Calculated properties

We ran r2SCAN+U on triclinic FeInI$_{4}$Br (space group P1, No. 1) and found that its volumetric mass density is 3.56 g/cm3 and its signed distance to the hull of all other phases (positive above) is 70 meV/atom.
We ran r2SCAN+U on orthorhombic FeF$_{4}$ (space group Cmce, No. 64) and found that its volumetric mass density is 3.49 g/cm3 and its signed distance to the hull of all other phases (positive above) is 42 meV/atom.
When cubic Tl$_{2}$TaF$_{6}$ (space group F$\bar{4}$3m, No. 216) is calculated with DFT (r2SCAN), the volumetric mass density is 3.99 g/cm3, the cohesive energy is 4.52 eV atom⁻¹ and the density of states at the Fermi energy is 0.54 per eV per atom.
We ran r2SCAN+U on cubic CsFeSiO$_{4}$ (space group F$\bar{4}$3m, No. 216) and found that its volumetric mass density is 3.60 g/cm3.